bcc Fe (space group Im-3m); DFT (PBE); conventional cell volume 22.65 Å³; number of atoms in the cell 2
KCu6As3 (space group Cm); DFT (PBEsol); unit-cell volume 737.2 Å³; number of atoms in the cell 40
Ni2WCu (space group P4/mmm); PET-OMAD-S (machine-learned potential); conventional cell volume 47.82 Å³; number of atoms in the cell 4; volume per atom 11.95 Å³
delta-Ni2Si; DFT (PBEsol); unit cell volume 127.3 Å³; number of atoms in the cell 12
W4Se5Te3 (space group P3m1); PBE+D3(BJ); volume of the conventional unit cell 255.9 Å³; number of formula units Z 1
Sr2BiIrO6 (space group R-3); DFT (r2SCAN); conventional cell volume (hexagonal axes) 429.0 Å³; number of formula units Z 3
Na2AuP (space group Cmcm); PET-OMAD-S (machine-learned potential); cell volume V 337.8 Å³; number of formula units Z 4
Mg3Pt2ZnGa3 (space group P-62m); GAM; unit cell volume 152.0 Å³; number of atoms in the cell 9
scheelite-type PbWO4 (space group I41/a); r²SCAN+rVV10; unit cell volume (Z = 4) 354.7 Å³
W5Cr (space group Cmmm); DFT (r2SCAN); cell volume V (12 atoms) 182.9 Å³; volume per atom 15.24 Å³
K3Na3Bi2 (space group P-3m1); r²SCAN+rVV10; unit cell volume 582.4 Å³; number of formula units Z 2
HfSiO4 (space group P-3m1); DFT (r2SCAN); cell volume V (12 atoms) 265.7 Å³